Task: estimate the DFT (r2SCAN) result for triclinic SrMo₆Se₄S₄ (space group #1).
Answer: C44 26.3 GPa, C55 28.6 GPa, C66 29.3 GPa, C14 -10.0 GPa, C15 -7.2 GPa and C16 9.7 GPa

Task: estimate the DFT (r2SCAN) result for tetragonal PtS (platinum(II) sulfide) (space group #84).
Answer: C16 -21.6 GPa

Q: What does DFT (r2SCAN) give for Tl2CaO4 (space group Cmcm)?
A: The C11 is 212 GPa, the C12 is 75.3 GPa, the C13 is 83.0 GPa, the C22 is 209 GPa, the C23 is 111 GPa and the C33 is 198 GPa.

Task: estimate the r²SCAN+U and HSE06 result for tetragonal Rb₅Fe₃O₆ (space group #122).
Answer: C11 61.8 GPa, C12 46.9 GPa, C13 32.5 GPa, C33 48.2 GPa, C44 12.1 GPa and C66 30.6 GPa

Q: What does DFT (r2SCAN) give for orthorhombic Zr₃GeP (space group #63)?
A: The C44 is 53.3 GPa, the C55 is 73.2 GPa and the C66 is 89.0 GPa.

Task: estimate the DFT (r2SCAN) result for Hf6AlN (space group R-3).
Answer: C11 213 GPa, C12 87.5 GPa, C13 80.5 GPa, C33 258 GPa, C44 53.1 GPa and C14 10.7 GPa

Task: estimate the r²SCAN+U result for orthorhombic Ba₄CoTaO₈ (space group #65).
Answer: C11 177 GPa, C12 73.8 GPa, C13 42.7 GPa, C22 186 GPa, C23 69.1 GPa and C33 180 GPa

Task: estimate the DFT (r2SCAN) result for orthorhombic Ti₃Nb₂B₆ (space group #65).
Answer: C11 564 GPa, C12 90.8 GPa, C13 131 GPa, C22 514 GPa, C23 135 GPa and C33 447 GPa

Q: What does DFT (r2SCAN) give for orthorhombic SrYMg₆ (space group #38)?
A: The C11 is 76.1 GPa, the C12 is 20.8 GPa, the C13 is 14.2 GPa, the C22 is 38.5 GPa, the C23 is 38.2 GPa and the C33 is 49.7 GPa.

Q: What does DFT (r2SCAN) give for orthorhombic TiV₃B₄ (space group #25)?
A: The C11 is 620 GPa, the C12 is 135 GPa, the C13 is 78.3 GPa, the C22 is 500 GPa, the C23 is 128 GPa and the C33 is 594 GPa.

Q: What does DFT (r2SCAN) give for orthorhombic CaB₅O₇F₃ (space group #36)?
A: The C11 is 197 GPa, the C12 is 9.4 GPa, the C13 is 16.8 GPa, the C22 is 107 GPa, the C23 is 17.0 GPa and the C33 is 77.2 GPa.

Q: What does DFT (r2SCAN) give for monoclinic CoSbTe (space group #10)?
A: The C46 is -4.4 GPa.

Q: What does r²SCAN+rVV10 give for orthorhombic Ba₂MgAsP (space group #36)?
A: The C11 is 82.8 GPa, the C12 is 23.1 GPa, the C13 is 25.6 GPa, the C22 is 62.6 GPa, the C23 is 31.9 GPa and the C33 is 57.2 GPa.

Q: What does DFT (r2SCAN) give for monoclinic K₂Zn₃(SeO₃)₄ (space group #15)?
A: The C11 is 45.3 GPa, the C12 is 18.0 GPa, the C13 is 19.4 GPa, the C22 is 61.2 GPa, the C23 is 21.8 GPa and the C33 is 63.1 GPa.

Q: What does DFT (r2SCAN) give for hexagonal LiSrPO₄ (lithium strontium phosphate) (space group #169)?
A: The C11 is 122 GPa, the C12 is 50.9 GPa, the C13 is 47.7 GPa, the C33 is 137 GPa and the C44 is 51.8 GPa.

Task: estimate the DFT (r2SCAN) result for Sr6Bi2O11 (space group P1).
Answer: C45 1.7 GPa, C46 -0.3 GPa and C56 -0.3 GPa

Q: What does DFT (r2SCAN) give for V2Ga3Al4 (space group C2/m)?
A: The C46 is 7.4 GPa.

Q: What does DFT (r2SCAN) give for gittinsite (CaZrSi₂O₇)?
A: The C44 is 78.3 GPa, the C55 is 94.1 GPa, the C66 is 57.0 GPa, the C15 is -16.0 GPa, the C25 is 41.0 GPa and the C35 is 21.4 GPa.

Task: estimate the r²SCAN+rVV10 result for triclinic TiV₂Te₆ (space group #2).
Answer: C24 -1.6 GPa, C25 -1.5 GPa, C26 -10.2 GPa, C34 -1.4 GPa, C35 -6.1 GPa and C36 -2.6 GPa

Task: estimate the DFT (r2SCAN) result for tetragonal HfFeGa₅ (space group #123).
Answer: C11 202 GPa, C12 37.5 GPa, C13 77.9 GPa, C33 184 GPa, C44 57.5 GPa and C66 47.0 GPa

Task: estimate the r²SCAN+rVV10 result for orthorhombic La₅AsP₄ (space group #71).
Answer: C11 137 GPa, C12 28.0 GPa, C13 65.2 GPa, C22 175 GPa, C23 27.9 GPa and C33 137 GPa

Task: estimate the DFT (r2SCAN) result for monoclinic AgBi₅Nb₄O₁₈ (space group #8).
Answer: C46 -2.5 GPa

Task: estimate the DFT (r2SCAN) result for La4RhAu (space group P4/mcc).
Answer: C11 67.3 GPa, C12 61.0 GPa, C13 34.7 GPa, C33 60.8 GPa, C44 6.8 GPa and C66 6.7 GPa

Q: What does r²SCAN+U give for rhombohedral BaCo₂(PO₄)₂ (space group #148)?
A: The C11 is 201 GPa, the C12 is 76.0 GPa, the C13 is 44.3 GPa, the C33 is 75.8 GPa, the C44 is 43.4 GPa and the C14 is -7.4 GPa.